Calculated properties

[r²SCAN+rVV10] a-Ta0.52Bi0.35Ge0.13O2.085 (remark: a learned potential made the glass): dens. = 7.63 g cm⁻³
[DFT (r2SCAN)] Zr2AlB2 in P-6m2: mass per unit volume = 5.28 g cm⁻³, energy relative to the most stable decomposition products = 81 meV/atom, atomization energy per atom = 6.24 eV atom⁻¹, D(EF) = 0.30 per eV per atom
[DFT (r2SCAN)] Rb2ZnGeSe4 in I-42m: mass per unit volume = 4.55 g cm⁻³, energy relative to the most stable decomposition products = 24 meV/atom, atomization energy per atom = 3.08 eV atom⁻¹
[DFT (r2SCAN)] MoCrB2 in I41md: mass per unit volume = 7.48 g cm⁻³, atomization energy per atom = 5.82 eV atom⁻¹, D(EF) = 0.482 per eV per atom
[r²SCAN+rVV10] Li12B2P6O16 in P2_1: mass per unit volume = 2.48 g cm⁻³, energy relative to the most stable decomposition products = 102 meV/atom, atomization energy per atom = 5.02 eV atom⁻¹
[DFT (r2SCAN)] B26Fe74 metallic glass (remark: a learned potential made the glass): dens. = 7.24 g cm⁻³
[a learned potential] a-Si0.79Sc0.21OxNy (N/(N+O) = 0.28): ρ_mass = 2.769 g cm⁻³, number density of atoms = 77.468 atoms/nm³, cation coordination number (average) = 4.298
[r²SCAN+rVV10] BeCu2GeS4 in I-4: mass per unit volume = 4.13 g cm⁻³, energy relative to the most stable decomposition products = -4 meV/atom, atomization energy per atom = 4.19 eV atom⁻¹
[DFT (r2SCAN)] HfAlC in P4/nmm: mass per unit volume = 8.78 g cm⁻³, energy relative to the most stable decomposition products = 58 meV/atom, atomization energy per atom = 6.54 eV atom⁻¹, D(EF) = 0.22 per eV per atom
[DFT (r2SCAN)] W4YLa3B16 in Pm: mass per unit volume = 8.63 g cm⁻³, energy relative to the most stable decomposition products = 33 meV/atom, atomization energy per atom = 6.64 eV atom⁻¹
[r²SCAN+rVV10] Zn2TeS in Pmn21: mass per unit volume = 5.15 g cm⁻³, energy relative to the most stable decomposition products = 44 meV/atom, atomization energy per atom = 2.95 eV atom⁻¹
[hybrid DFT (HSE06)] Cs2AgBiBr6 in Fm-3m, +1.5% biaxial strain in the (001) plane: mass per unit volume = 4.669 g cm⁻³, mean distance to the closest neighbouring atom = 3.073 angstrom, shortest Ag–X distance (X in the first shell) = 2.781 angstrom, d_max from Ag to its first coordination shell = 2.927 angstrom, out-of-plane strain normal to (001) = -1.289 %
[DFT (r2SCAN)] monoclinic cadmium metasilicate: mass per unit volume = 4.92 g cm⁻³, energy relative to the most stable decomposition products = -8 meV/atom, atomization energy per atom = 5.22 eV atom⁻¹; vs measured: density = 4.928 g/cm³
[DFT (r2SCAN)] rocksalt baria in Fm-3m, (001) plane strained biaxially by -0.5%: mass per unit volume = 6.020 g cm⁻³, mean distance to the closest neighbouring atom = 2.757 angstrom, shortest O–X distance (X in the first shell) = 2.757 angstrom, d_max from O to its first coordination shell = 2.781 angstrom, out-of-plane strain normal to (001) = 0.367 %; vs measured: unstrained BaO (Fm-3m): density = 5.992 g/cm³
[r²SCAN+rVV10] amorphous Sb40Se36S24 (remark: a learned potential made the glass): mass density ρm = 4.755 g cm⁻³, Young's modulus (Y) = 19.110 GPa, CN_avg = 2.503, mean bond length ⟨d⟩ = 2.582 angstrom, formation energy relative to the pure elements = -0.206 eV atom⁻¹
[r²SCAN+rVV10] a-Si0.92Y0.08O1.96 (remark: a learned potential made the glass): mass density ρm = 2.460 g cm⁻³, Young's modulus (Y) = 67.907 GPa, avg. CN of cations = 4.149, mean bond length ⟨d⟩ = 1.695 angstrom, formation energy relative to the pure elements = -3.019 eV atom⁻¹